r²SCAN gives tetragonal Ca2RuIr3Ga4 [P-4m2] an E_above_hull of 45 meV atom⁻¹, a cohesive energy (E_coh) of 4.88 eV per atom, a DOS at the Fermi level of 0.45 per eV per atom, a γ_band of 10.5 mJ/(mol K²), a density of 9.47 g cm⁻³ and an E_form (SOC) of -0.546 eV per atom.
r2SCAN+rVV10 predicts that orthorhombic CsKAs2 [Amm2] has an E_above_hull of 71 meV atom⁻¹, a cohesive energy (E_coh) of 2.49 eV per atom, a DOS at the Fermi level of 0.32 per eV per atom, a γ_band of 3.00 mJ/(mol K²) and a density of 3.83 g cm⁻³.
r²SCAN gives tetragonal Mg5Pd4Au [P4/mmm] an E_above_hull of 2 meV atom⁻¹, a cohesive energy (E_coh) of 3.53 eV per atom, a DOS at the Fermi level of 0.35 per eV per atom, a γ_band of 8.4 mJ/(mol K²), a density of 7.69 g cm⁻³ and an E_form (SOC) of -0.694 eV per atom.
r²SCAN predicts that rhombohedral CePd3Ga8 [R-3m] has an E_above_hull of 8 meV atom⁻¹, a cohesive energy (E_coh) of 3.83 eV per atom, a DOS at the Fermi level of 0.25 per eV per atom, a γ_band of 7.2 mJ/(mol K²) and a density of 8.35 g cm⁻³.
r²SCAN predicts that orthorhombic Y11Au4In9 [Cmmm] has an E_above_hull of 0.0 meV atom⁻¹, a cohesive energy (E_coh) of 4.12 eV per atom, a DOS at the Fermi level of 0.51 per eV per atom, a γ_band of 28.8 mJ/(mol K²), a density of 7.69 g cm⁻³ and an E_form (SOC) of -0.775 eV per atom.
r²SCAN predicts that tetragonal La5Ir2Au [I4/mcm] has an E_above_hull of 19 meV atom⁻¹, a cohesive energy (E_coh) of 5.39 eV per atom, a DOS at the Fermi level of 1.13 per eV per atom, a γ_band of 21.36 mJ/(mol K²), a density of 9.42 g cm⁻³ and an E_form (SOC) of -0.724 eV per atom.
r²SCAN gives Sc2ZrSe [Cmcm] an E_above_hull of 67 meV atom⁻¹, a cohesive energy (E_coh) of 4.92 eV per atom, a DOS at the Fermi level of 0.80 per eV per atom, a γ_band of 7.48 mJ/(mol K²) and a density of 5.20 g cm⁻³.
r²SCAN gives tetragonal LiMn4N4 [I4/m] an E_above_hull of 90 meV atom⁻¹, a cohesive energy (E_coh) of 4.25 eV per atom, a DOS at the Fermi level of 0.34 per eV per atom, a γ_band of 7.29 mJ/(mol K²) and a density of 5.00 g cm⁻³.
r²SCAN predicts that trigonal LaGa2Si2 [P-3m1] has an E_above_hull of 111 meV atom⁻¹, a cohesive energy (E_coh) of 4.19 eV per atom, a DOS at the Fermi level of 0.37 per eV per atom, a γ_band of 4.35 mJ/(mol K²) and a density of 5.09 g cm⁻³.
r²SCAN predicts that tetragonal Ca2Ni3RuP4 [P-4m2] has an E_above_hull of 73 meV atom⁻¹, a cohesive energy (E_coh) of 4.68 eV per atom, a DOS at the Fermi level of 0.59 per eV per atom, a γ_band of 13.8 mJ/(mol K²) and a density of 5.46 g cm⁻³.
r²SCAN gives tetragonal Sr2Rh4GaAs3 [P-4m2] an E_above_hull of 51 meV atom⁻¹, a cohesive energy (E_coh) of 4.52 eV per atom, a DOS at the Fermi level of 0.49 per eV per atom, a γ_band of 11.5 mJ/(mol K²) and a density of 7.89 g cm⁻³.
r²SCAN predicts that orthorhombic V3CrMn [Cmcm] has an E_above_hull of 12 meV atom⁻¹, a cohesive energy (E_coh) of 4.23 eV per atom, a DOS at the Fermi level of 0.61 per eV per atom, a γ_band of 7.20 mJ/(mol K²) and a density of 6.89 g cm⁻³.